First-principles data

Compound; Symmetry; System; Theory; Remark; Result
ordered InP₀.₆As₀.₂Sb₀.₂; Cm, #8; +2.25% biaxial strain in the (001) plane, other dimensions held; HSE06; -; theoretical lowest direct bandgap 0.385 eV
(010)-oriented Ba₃Te₄O₁₁ surface; P1̄, #2; Ba-terminated, with O beneath; r²SCAN; -; shift of the outer Ba atoms toward the vacuum, relative to the slab midplane -0.29 Å
F-43m CuI(110) on Pnma GeS(100), fit 2; -; -; r2SCAN+rVV10 with HSE06 band edges; -; "VBO (CuI relative to GeS) 0.934 eV; CBO (CuI relative to GeS) 1.80 eV"
GaSb covered by a-La₀.₆Be₀.₄O₁.₃; -; -; r²SCAN; "a learned potential made the glass; this method failed its lab check"; "ρ (insulator) 5.557 g/cm^3; electronic contribution to the insulator's dielectric constant 3.908"
Ti3NbSn2C2; P3m1; -; r²SCAN; -; "bare intraband plasma frequency ħω_p 4.38 eV; lowest unscreened intraband plasma energy over electric-field directions 2.73 eV; energy of the lowest plasmon mode 16.54 eV; solar absorptance αs (opaque) 46 %; daylight transmission at 10 nm thickness 26 %; hyperbolic bandwidth 0.00 eV"
K₂PaBr₂Cl₄; I4/mmm, #139; -; r2SCAN+rVV10 shifted to the HSE06 gap; -; "refractive index extrapolated to infinite wavelength 1.69; clamped-ion dielectric permittivity ε(∞) 2.85; index of refraction at 589 nm 1.71; Δn (long-wavelength limit) 0.018; Δn(589 nm) 0.020; Abbe number (νd) 43"
bixbyite indium(III) oxide; Ia3̄, #206; hafnium on the indium site adjacent to titanium on the indium site; HSE06; -; total magnetic moment in charge state +2 0 μB
Ni₂PdTe₆; P3̄1m, #162; -; r2SCAN+rVV10; -; "bare intraband plasma frequency ħω_p 4.32 eV; energy of the lowest plasmon mode 18.14 eV; LSPR quality factor −ε′/ε″ (λ = 633 nm) 0.66; solar absorptance αs (opaque) 30 %; daylight transmission at 10 nm thickness 24 %; hyperbolic bandwidth 0.00 eV"
Y₅As₄Se; Immm, #71; -; r²SCAN; -; volume 24.5 A^3/atom
PbSb₃OSe₂S₂F; C2/m, #12; -; r2SCAN+rVV10; -; volume 23.4 A^3/atom
Ba₂Pt₃Ga; Pmm2, #25; -; r²SCAN; -; "reflectance dip wavelength 620 nm; dip reflectivity R_dip 41 %"
alpha-krypton difluoride; I4/mmm, #139; at 0.5 GPa; rev-vdW-DF2; doubtful; directional harmonic mean hole mass ⟨1/mh*⟩⁻¹ 3.035 mₑ
CsSmS₂; R3̄m, #166; -; r2SCAN+rVV10; 4f levels left out; "energy above hull (E_hull) 0.0 meV per atom; volumetric mass density 4.82 g/cm^3"
Ba₂Cu₃O₅; Cmmm, #65; double counting: fixed, bands: pbesol, kelvin: 600; PBEsol+DMFT at 600 K with a fixed double counting; -; proportion of states on the magnetic ions at the poorer edge of the DMFT band gap, defined as 0 if the gap is absent or set by a broad band 0.00 %
Ga₂AlSb₃; I4̄m2, #119; oxygen on the antimony site, site 4f at 0 0.5 0.58; r2SCAN+rVV10 with HSE06 band edges; -; "(0/+1) level relative to the valence band maximum 0.44 eV; (0/+1) level's depth below the conduction band minimum 0.74 eV; (-1/0) level relative to the valence band maximum 0.50 eV; (-1/0) level's depth below the conduction band minimum 0.68 eV; (-2/-1) level relative to the valence band maximum 0.88 eV; (-2/-1) level's depth below the conduction band minimum 0.30 eV"
Pd5Sb; Cmmm; -; r²SCAN; -; "average Bader volume of Pd 15.6 Å^3; average Bader volume of Sb 16.5 Å^3"